Computed values

Within r2SCAN+rVV10 shifted to the HSE06 gap, C18H10O3S3 (space group P-1) is found to have a refractive index at 589 nm in a direction 21° from the a axis of 1.77, a principal refractive index at 589 nm (38° from b) of 2.36 and a 589 nm refractive index for polarization 23° off the c-axis of 3.66.